Calculated properties

At the r2SCAN level, Sc2Cr4Ni3C3 in C2/c shows an average net Bader charge per Sc atom of 1.65 e, an average net Bader charge per Cr atom of 0.96 e, an average net Bader charge per Ni atom of -0.79 e and an average net Bader charge per C atom of -1.58 e.

According to r2SCAN+rVV10 shifted to the HSE06 gap, BaAsS2 in C2, monoclinic has a n_b(589 nm) of 2.60, a refractive index at 589 nm for light polarized nearly perpendicular to the ab plane of 2.66 and a refractive index at 589 nm in a direction 3° from the a axis of 2.96.

According to r2SCAN+rVV10, amorphous Ta82Al18 oxide (remark: a learned potential made the glass) has a ⟨Z*⟩ of Al of 3.34 e, a ⟨Z*⟩ of O of -2.38 e and a ⟨Z*⟩ of Ta of 5.99 e.

At the HSE06 + spin-orbit coupling level, holes in K3AuSe2 in R-3c, rhombohedral shows a Seebeck coefficient α for a doping density of 1e+18/cm³ at 600 K of 770 μV/K, a Seebeck coefficient α for a doping density of 1e+19/cm³ at 600 K of 571 μV/K, a Seebeck coefficient α for a doping density of 1e+20/cm³ at 600 K of 373 μV/K and a Seebeck coefficient α for a doping density of 1e+21/cm³ at 600 K of 173 μV/K.

According to r2SCAN, Ba2Pt3CuSb4 in P-4m2, tetragonal has a density of states at the Fermi level of 0.48 per eV per atom.

At the HSE06 + spin-orbit coupling level, holes in ordered Mg0.25Hg0.75Te in P-43m, cubic shows a Seebeck coefficient α for a doping density of 1e+18/cm³ at 900 K of -14 μV/K, a Seebeck coefficient α for a doping density of 1e+19/cm³ at 900 K of 384 μV/K, a Seebeck coefficient α for a doping density of 1e+20/cm³ at 900 K of 222 μV/K and a Seebeck coefficient α for a doping density of 1e+21/cm³ at 900 K of 87 μV/K.

According to r2SCAN with HSE06 band edges, the Cl_O defect in alpha-Ga4GeO8 (4i site, fractional coordinates 0.35, 0, 0.54, growth regime where this defect forms most readily) (remark: further charges may be stable) has a formation energy with the Fermi level at midgap of 0.92 eV.

At the r2SCAN level, K2ZnH4 in Pnma, orthorhombic shows a static dielectric constant of 7.